First-principles data

Compound, Symmetry, Case, Method, Remark, Result
U5Co3Ni, No. 156, (11-20)-oriented surface, r2SCAN meta-GGA, -, work function 3.65 eV
Sc2MnCo2Sn, P-3m1, -, MACE-MPA-0 (machine-learned potential), without LO-TO splitting, highest optical phonon frequency at Γ 235 cm^-1
MgZn2-type ScRe2, -, -, PBEsol + SOC, -, temperature coefficient of resistivity at 300 K 0.36 % per K; electrical resistivity at 77 K 5.8 μΩ-cm; lowest 8 nm nanowire resistivity among the three axes at 300 K 47 μΩ-cm; current-weighted electron mean free path at 300 K 4.3 nm; Drude momentum relaxation time at 300 K 9.0 fs; electronic thermal conductivity LσT at 300 K (Wiedemann–Franz) 19 W/(m·K)
ZnGaAsS, No. 160, +1.6% biaxial strain in the (0001) plane, HSE06 hybrid DFT, -, strain perpendicular to the (0001) plane -0.770 %
RbCrTe2, No. 160, -, r²SCAN+rVV10 shifted to the HSE06 gap, -, calculated onset–gap separation (E_onset − E_gap) 0.71 eV; photon energy at which the direct absorption coefficient reaches 10 μm⁻¹ 1.70 eV; direct absorption coefficient at 589 nm 31 per μm; theoretical maximum power conversion efficiency of a 0.5 μm thick solar cell from direct absorption 13.0 %
Ti6AgBi, No. 38, -, r2SCAN meta-GGA, -, maximum integrated spin magnetization within an atomic sphere 1.14 μB
VRu2Si, No. 123, -, PET-OMAD-S (machine-learned potential), -, lowest zone-centre optic mode frequency (negative when imaginary) 155.4 cm^-1
wurtzite InSb, -, -, r²SCAN+rVV10, -, shortest In–Sb distance 2.82 angstrom
HfTi5C3, C2/m, -, r2SCAN meta-GGA, -, plasma frequency ωp 3.28 eV; rms electron group velocity at EF 3.06 ×10⁵ m/s; figure of merit ρ0λ 15.1 ×10⁻¹⁶ Ω m²; minimum plasma frequency 2.94 eV; maximum plasma energy ħω_p 3.53 eV; product of resistivity and electron mean free path along the most favourable axis 12.7 ×10⁻¹⁶ Ω m²
In3ZrCl7, No. 8, -, r²SCAN+rVV10 shifted to the HSE06 gap, -, refractive index at 589 nm nearly parallel to a* 2.13; n(589 nm) at 9° from c 2.26; index of refraction along b at a wavelength of 589 nm 2.40
Pt3Ag7, Amm2, -, MACE-MPA-0 (machine-learned potential), -, incompressibility 113 GPa
Y3CO2, Immm, -, r2SCAN meta-GGA, -, shear elastic modulus 105 GPa; modulus of elasticity in tension 255 GPa; Poisson's ratio (μ) 0.21; ρ 5.84 g/cm^3; bulk modulus −V(∂P/∂V) 148 GPa; AU 0.08
SrP3, No. 12, conduction electrons, HSE06 + SOC, -, thermoelectric power (TEP) at 300 K with doping of 1e+18 per cubic centimetre -430 μV K⁻¹; thermoelectric power (TEP) at 300 K with doping of 1e+19 per cubic centimetre -241 μV K⁻¹; thermoelectric power (TEP) at 300 K with doping of 1e+20 per cubic centimetre -106 μV K⁻¹; thermoelectric power (TEP) at 300 K with doping of 1e+21 per cubic centimetre -24 μV K⁻¹
Ca2Cu3, No. 64, (010)-oriented surface, r2SCAN meta-GGA, -, r2SCAN-calculated adsorption energy E_ads for H2O -0.85 eV; r2SCAN-calculated adsorption energy E_ads for NH3 -0.79 eV; r2SCAN adsorption energy difference (H2O minus NH3) -0.061 eV
GaTe/PtTe2 heterobilayer, -, -, r²SCAN+rVV10 with HSE06 band edges, -, conduction-band offset (GaTe minus PtTe2) 0.308 eV
AsSe2, No. 5, "Cl_Se, site 4c at 0.17 0.79 0.85", r²SCAN+rVV10 with HSE06 band edges, -, ε(0/+) − Ev 0.97 eV; Ec − ε(0/+) 0.79 eV; ε(−/0) − Ev 1.34 eV; Ec − ε(−/0) 0.42 eV